DFT results

We ran r2SCAN meta-GGA on Mg1 N1 Na4 (P4/nmm, #129) and found that its theoretical band gap Eg is 0.00 eV.

When a (010) slab of C12H8N2O6U (Cc, #9) (top layer a half layer of O, then H (out of C2OH), a half layer of C, H, C2O (out of C2OH), a half layer of O and C, from the bulk band edges) is calculated with r2SCAN+rVV10, the surface IP is 7.34 eV.

When Ir1 Sc1 Si1 (Pnma, #62) is calculated with r2SCAN + spin-orbit coupling (remark: The undoped crystal's own electrons and holes change the coefficient by 10 μV/K or more up to 10²¹ per cm³ at 300 K, up to 10²¹ at 600 K and up to 10²¹ at 900 K, and the second set's often at heavier doping and lower temperature too. Those values, of which some even have their sign reversed, hang on the overlap, and on giving electrons and holes the same relaxation time. HSE06 gives these bands no gap), the undoped electrical conductivity over relaxation time at room temperature is 64 ×10¹⁸ per Ω m s, the undoped electrical conductivity over relaxation time at 600 K is 66 ×10¹⁸ per Ω m s and the undoped electrical conductivity over relaxation time at 900 K is 69 ×10¹⁸ per Ω m s.

When Au4 Ba7 Rh1 (Cm, #8) is calculated with r2SCAN meta-GGA, the DOS at the Fermi level is 0.68 per eV per atom.

When B4 Dy1 Mn1 (Pbam, #55) is calculated with r2SCAN meta-GGA, the DOS at the Fermi level is 0.25 per eV per atom.

We ran r2SCAN+rVV10 with HSE06 band edges on Pmc21 ScAlN2(110) [wurtzite (10-10)] on Pn-3m SiC2N4(110) and found that its barrier height for holes going from ScAlN2 to SiC2N4 is 0.94 eV and its barrier height for electrons going from SiC2N4 to ScAlN2 is -0.41 eV.

When In3 O2 Ti9 (C2, #5) is calculated with r2SCAN meta-GGA, the mean Bader atomic volume of titanium is 13.1 Å^3, the mean Bader atomic volume of indium is 27.0 Å^3 and the mean Bader atomic volume of oxygen is 10.4 Å^3.

When Br6 K2 Li1 Ti1 (P21/c, #14) is calculated with r2SCAN+U+rVV10, the minimum Ti–Br interatomic distance is 2.58 Å, the minimum Li–Br interatomic distance is 2.72 Å and the minimum K–Br interatomic distance is 3.24 Å.